orthorhombic La$_{2}$GdMg$_{3}$Pt$_{2}$Au (Amm2, orthorhombic), 155Gd Mössbauer spectrum | DFT (r2SCAN) | isomer shift δ at the Gd site referred to a source embedded in SmPd$_{3}$ 0.24 mm/s | electric quadrupole interaction parameter eQV_zz for gadolinium -3.16 mm/s | V$_{zz}$(Gd) -7.19 ×10²¹ V/m² | EFG asymmetry parameter η at the Gd site 0.42
tetragonal GdOsIrSi$_{2}$ (I$\bar{4}$m2, tetragonal), 155Gd Mössbauer spectrum | DFT (r2SCAN) | isomer shift δ at the Gd site referred to a source embedded in SmPd$_{3}$ 0.51 mm/s | electric quadrupole interaction parameter eQV_zz for gadolinium -6.13 mm/s | V$_{zz}$(Gd) -13.9 ×10²¹ V/m² | EFG asymmetry parameter η at the Gd site 0.00
trigonal RbGdMo$_{2}$O$_{8}$ (P$\bar{3}$m1, trigonal), 155Gd Mössbauer spectrum | DFT (r2SCAN) | isomer shift δ at the Gd site referred to a source embedded in SmPd$_{3}$ 0.53 mm/s | electric quadrupole interaction parameter eQV_zz for gadolinium -4.43 mm/s | V$_{zz}$(Gd) -10.1 ×10²¹ V/m² | EFG asymmetry parameter η at the Gd site 0.00